DFT results

| formula | space group | case | theory | remark | result |
|---|---|---|---|---|---|
| Ba2SSe | R-3m | conduction electrons | HSE06 + spin-orbit coupling | - | S (900 K, doping 1e+18 cm⁻³) -640 uV/K; S (900 K, doping 1e+19 cm⁻³) -442 uV/K; S (900 K, doping 1e+20 cm⁻³) -249 uV/K; S (900 K, doping 1e+21 cm⁻³) -92 uV/K |
| AsSbTe3 | C2/m | conduction electrons | r²SCAN + spin-orbit coupling | The undoped crystal's own electrons and holes change the coefficient by 10 μV/K or more up to 10¹⁸ per cm³ at 300 K, up to 10¹⁹ at 600 K and up to 10²⁰ at 900 K, and the second set's often at heavier doping and lower temperature too. Those values hang on the gap, and on giving electrons and holes the same relaxation time. r2SCAN usually makes a gap too narrow. HSE06 gives these bands a gap of 0.35 eV | S (900 K, doping 1e+18 cm⁻³) -68 uV/K; S (900 K, doping 1e+19 cm⁻³) -97 uV/K; S (900 K, doping 1e+20 cm⁻³) -186 uV/K; S (900 K, doping 1e+21 cm⁻³) -82 uV/K |
| F6MgPb | R-3 | hole transport | r²SCAN + spin-orbit coupling | The holes are so heavy that they may hop rather than move in bands, which the calculation assumes | S (900 K, doping 1e+18 cm⁻³) 943 uV/K; S (900 K, doping 1e+19 cm⁻³) 745 uV/K; S (900 K, doping 1e+20 cm⁻³) 547 uV/K; S (900 K, doping 1e+21 cm⁻³) 348 uV/K |
| GaF3 | Cmcm | holes | r²SCAN + spin-orbit coupling | The holes are so heavy that they may hop rather than move in bands, which the calculation assumes | S (900 K, doping 1e+18 cm⁻³) 894 uV/K; S (900 K, doping 1e+19 cm⁻³) 696 uV/K; S (900 K, doping 1e+20 cm⁻³) 498 uV/K; S (900 K, doping 1e+21 cm⁻³) 302 uV/K |
| C8H10CdK2N2 | C2/c | hole transport | HSE06 + spin-orbit coupling | - | S (900 K, doping 1e+18 cm⁻³) 739 uV/K; S (900 K, doping 1e+19 cm⁻³) 541 uV/K; S (900 K, doping 1e+20 cm⁻³) 342 uV/K; S (900 K, doping 1e+21 cm⁻³) 142 uV/K |
| parkerite-type Bi2Pd3Se2 | - | conduction electrons | HSE06 + spin-orbit coupling | - | S (900 K, doping 1e+18 cm⁻³) -10 uV/K; S (900 K, doping 1e+19 cm⁻³) -10 uV/K; S (900 K, doping 1e+20 cm⁻³) -9 uV/K; S (900 K, doping 1e+21 cm⁻³) -3 uV/K |
| B6CaHfO18Sr6 | R-3 | hole transport | r²SCAN + spin-orbit coupling | The holes are so heavy that they may hop rather than move in bands, which the calculation assumes | S (900 K, doping 1e+18 cm⁻³) 846 uV/K; S (900 K, doping 1e+19 cm⁻³) 648 uV/K; S (900 K, doping 1e+20 cm⁻³) 450 uV/K; S (900 K, doping 1e+21 cm⁻³) 251 uV/K |
| BLa3O3S3 | P-1 | conduction electrons | HSE06 + spin-orbit coupling | - | S (900 K, doping 1e+18 cm⁻³) -585 uV/K; S (900 K, doping 1e+19 cm⁻³) -386 uV/K; S (900 K, doping 1e+20 cm⁻³) -189 uV/K |
| calcite-type scandium orthoborate | - | conduction electrons | HSE06 + spin-orbit coupling | - | S (900 K, doping 1e+18 cm⁻³) -779 uV/K; S (900 K, doping 1e+19 cm⁻³) -581 uV/K; S (900 K, doping 1e+20 cm⁻³) -384 uV/K; S (900 K, doping 1e+21 cm⁻³) -196 uV/K |
| BaCa2H14Ti2 | I4/mmm | hole transport | r²SCAN + spin-orbit coupling | - | S (900 K, doping 1e+18 cm⁻³) 699 uV/K; S (900 K, doping 1e+19 cm⁻³) 501 uV/K; S (900 K, doping 1e+20 cm⁻³) 302 uV/K; S (900 K, doping 1e+21 cm⁻³) 110 uV/K |
| BeCd4S5 | I-4 | conduction electrons | HSE06 + spin-orbit coupling | - | S (900 K, doping 1e+18 cm⁻³) -436 uV/K; S (900 K, doping 1e+19 cm⁻³) -243 uV/K; S (900 K, doping 1e+20 cm⁻³) -91 uV/K |
| Ca3Si2Sr | Pmc2_1 | conduction electrons | r²SCAN + spin-orbit coupling | The undoped crystal's own electrons and holes change the coefficient by 10 μV/K or more up to 10¹⁹ per cm³ at 900 K, and the second set's often at heavier doping and lower temperature too. Those values hang on the gap, and on giving electrons and holes the same relaxation time. r2SCAN usually makes a gap too narrow. HSE06 gives these bands a gap of 0.81 eV | S (900 K, doping 1e+18 cm⁻³) -315 uV/K; S (900 K, doping 1e+19 cm⁻³) -352 uV/K; S (900 K, doping 1e+20 cm⁻³) -202 uV/K; S (900 K, doping 1e+21 cm⁻³) -106 uV/K |